Formula; Symmetry; Theory; Vibrational entropy (50 K) [J/(mol K)]; Vibrational entropy (100 K) [J/(mol K)]; Vibrational entropy (200 K) [J/(mol K)]; Vibrational entropy (298 K) [J/(mol K)]; Vibrational entropy (600 K) [J/(mol K)]; Vibrational entropy (1000 K) [J/(mol K)]
YHf3N4; P6_3/mmc; DFT (r2SCAN); 11.2; 47.2; 116.8; 174.4; 297.6; 396.0